We ran r²SCAN+U on ZnCoGe2O6 [P-1] and found that its magnetic moment is 0.00 μB/formula unit.

We ran DFT (r2SCAN) on Y6CoS5 [C2/m] and found that its net magnetic moment per formula unit is 1.00 μB.

We ran r²SCAN+rVV10 on SbSiTe4 [C2/m] and found that its total spin moment is 0.00 μB per formula unit.

When NaInS2 (sodium indium sulfide) [R-3m] is calculated with r²SCANh, the magnetic moment per formula unit is 0.00 μB.

When LiBa3US6 (lithium barium uranium sulfide) [R-3c] is calculated with r²SCAN+rVV10, the magnetic moment is 0.00 μB per formula unit.

We ran r²SCAN+rVV10 on RaAuAs [Cmcm] and found that its net magnetic moment per formula unit is 0.00 μB.

We ran r²SCAN+rVV10 on Mg3TeSe2 [Immm] and found that its net moment per formula unit is 0.00 μB.

We ran DFT (r2SCAN) on the Zr-Ir-Zn compound ZrIr2Zn [P4/mmm] and found that its total magnetic moment per formula unit is 0.00 μB.

When alabandite (MnS) is calculated with DFT-PBEsol (remark: not the ground state), the net moment is 4.18 μB/formula unit.

When ScRuMoO6 (scandium ruthenium molybdenum oxide) [Pmmn] is calculated with DFT (r2SCAN) (remark: the magnetic order is undecided), the total spin moment per formula unit is 1.00 μB.

When Rh7Au5Be10 [R-3m] is calculated with DFT (r2SCAN), the magnetic moment is 0.00 μB per formula unit.

When K5AgAs2 (potassium silver arsenide) [P6_3/mmc] is calculated with r²SCAN+rVV10, the total spin moment is 0.00 μB per formula unit.

We ran DFT (r2SCAN) on YZnGe [P63/mmc] and found that its total spin moment is 0.00 μB/formula unit.

When AlGeTe [R-3m] is calculated with optB88-vdW, the net moment is 0.00 μB per formula unit.

We ran DFT (r2SCAN) on RbCrVCl6 (rubidium chromium vanadium chloride) [P-31c] (remark: another spin order may be lower) and found that its net magnetic moment is 6.00 μB/formula unit.

When MoOS [F-43m] is calculated with DFT-PBEsol (remark: another spin order may be lower), the net magnetic moment is 2.00 μB/formula unit.